Simulation summary

Q: What does r2SCAN give for C15 AmFe$_{2}$?
A: The magnetic moment per formula unit is 2.20 μB.

Task: estimate the r2SCAN+rVV10 result for PtSi$_{2}$P$_{4}$ (#33).
Answer: magnetic moment per formula unit 0.00 μB

Q: What does r2SCAN give for MnIF$_{7}$ (#129)?
A: The magnetic moment per formula unit is 0.00 μB.

Q: What does r2SCAN+U give for Mo$_{2}$O$_{3}$ (#60)?
A: The magnetic moment per formula unit is 0.00 μB.

Q: What does r2SCAN give for MgPoF$_{6}$ (#148)?
A: The magnetic moment per formula unit is 0.00 μB.

Q: What does PBE give for L12 Ni$_{3}$Pd?
A: The magnetic moment per formula unit is 2.38 μB.

Q: What does r2SCAN give for Sr$_{2}$CeO$_{4}$ (#55)?
A: The magnetic moment per formula unit is 0.00 μB.

Q: What does r2SCAN give for MnNi6Zn (P-6m2)?
A: The magnetic moment per formula unit is 7.15 μB.

Task: estimate the PBE result for Ba$_{2}$TiRuO$_{6}$ (#38) (remark: doubtful; another spin order may be lower).
Answer: magnetic moment per formula unit 0.71 μB

Task: estimate the HSE06 result for Tl$_{2}$ZnSnTe$_{4}$ (#121).
Answer: magnetic moment per formula unit 0.00 μB

Task: estimate the r2SCAN+rVV10 result for Cd₃TeSeS (#186).
Answer: magnetic moment per formula unit 0.00 μB

Task: estimate the PBEsol result for Fe$_{2}$CoPt (#187) (remark: another spin order may be lower).
Answer: magnetic moment per formula unit 7.27 μB